{"compound": "ZrSi2-type hafnium disilicide", "method": "r2SCAN", "unit cell volume [Å³]": 194.2, "number of atoms in the cell": 12, "volume per atom [Å³]": 16.18}
{"compound": "La4In3Ga", "space_group": "P4/mmm", "method": "r2SCAN", "unit cell volume [Å³]": 239.4, "number of formula units Z": 1}
{"compound": "MgGeTe2", "space_group": "P4/mmm", "method": "PET-OMAD-S (machine-learned potential)", "unit cell volume [Å³]": 102.1, "number of atoms in the cell": 4}
{"compound": "Mg4(CN2)N2", "space_group": "Pnma", "method": "HSE06", "unit cell volume (36 atoms) [Å³]": 400.7, "volume per atom [Å³]": 11.13}
{"compound": "ordered Mg0.5Zn0.5O", "space_group": "P3m1", "method": "PBE", "unit cell volume [Å³]": 98.13, "number of atoms in the cell": 8}
{"compound": "Al5C3N", "space_group": "P63mc", "method": "r2SCAN+rVV10", "unit cell volume [Å³]": 202.5, "number of atoms in the cell": 18}
{"compound": "Zr3NbV4Ge4", "space_group": "I4mm", "method": "r2SCAN", "unit cell volume (Z = 2) [Å³]": 394.4}
{"compound": "manganese aluminum", "space_group": "Pm-3m", "method": "PBEsol", "unit cell volume (2 atoms) [Å³]": 24.89}
{"compound": "Mn4FeCo3", "space_group": "P4/nmm", "method": "r2SCAN", "unit cell volume [Å³]": 195.5, "number of atoms in the cell": 16}
{"compound": "SrCaSn4O10", "space_group": "P1", "method": "PBEsol", "unit cell volume [Å³]": 216.4, "number of atoms in the cell": 16, "volume per atom [Å³]": 13.53}
{"compound": "Nb2WGe2", "space_group": "P4/mbm", "method": "LDA", "unit cell volume [Å³]": 157.9, "number of atoms in the cell": 10}
{"compound": "SrWF6", "space_group": "R-3m", "method": "PBEsol", "unit cell volume (hexagonal axes) [Å³]": 325.0, "number of atoms in the cell": 24}
{"compound": "CdHgSSe", "space_group": "R3m", "method": "PET-OMat-S (machine-learned potential)", "unit cell volume (hexagonal axes, 12 atoms) [Å³]": 341.2}
{"compound": "CdRu2P", "space_group": "Cmcm", "method": "PBEsol", "unit cell volume (Z = 4) [Å³]": 239.3}
{"compound": "La2LuNbO7", "space_group": "Ama2", "method": "MACE-MPA-0 (machine-learned potential)", "unit cell volume [Å³]": 639.6, "number of formula units Z": 4}
{"compound": "CdGaSn2", "space_group": "P4/mmm", "method": "r2SCAN", "unit cell volume (Z = 1) [Å³]": 95.21}
{"compound": "NaInFe4O8", "space_group": "F-43m", "method": "MACE-MPA-0 (machine-learned potential)", "remark": "not the ground state", "unit cell volume (56 atoms) [Å³]": 679.6, "volume per atom [Å³]": 12.14}
{"compound": "NbVW2", "space_group": "Cm", "method": "PBE", "unit cell volume (32 atoms) [Å³]": 508.8}
{"compound": "Pb3ZnSTe3", "space_group": "Amm2", "method": "HSE12", "unit cell volume [Å³]": 514.4, "number of formula units Z": 2}
{"compound": "Mg2Ga", "space_group": "P4/nmm", "method": "PBEsol", "unit cell volume (Z = 2) [Å³]": 122.8}
{"compound": "rock salt neptunium arsenide", "method": "r2SCAN", "unit cell volume [Å³]": 203.5, "number of formula units Z": 4}
{"compound": "NbSe2H", "space_group": "R3m", "method": "r2SCAN+D3(BJ)", "unit cell volume (hexagonal axes) [Å³]": 201.4, "number of atoms in the cell": 12}
{"compound": "CoCuAl4", "space_group": "R-3m", "method": "PET-OMat-S (machine-learned potential)", "unit cell volume (hexagonal axes, Z = 3) [Å³]": 281.2}
{"compound": "tin carbide", "space_group": "P-6m2", "method": "MACE-MPA-0 (machine-learned potential)", "unit cell volume [Å³]": 28.00, "number of atoms in the cell": 2}